DFT results

tetragonal Zn3P2, temperature: 900, bands: hse06, carriers: holes, doping: 19
functional: AMSET without the carriers' screening of phonons (r²SCAN's bands fitted to HSE06's, with spin-orbit coupling)
mobility of holes at 900 K by AMSET: 11 cm²/(V s)
mobility of holes at 900 K by AMSET along the second-best axis: 11 cm²/(V s)
share of polar phonons in the pure crystal's scattering of holes at 900 K: 95 %
rate at which polar phonons scatter holes in the pure crystal at 900 K: 318.5 per ps
mobility with 10¹⁹ holes per cm³ at 900 K by AMSET: 11 cm²/(V s)
conductivity with 10¹⁹ holes per cm³ at 900 K by AMSET: 17 S/cm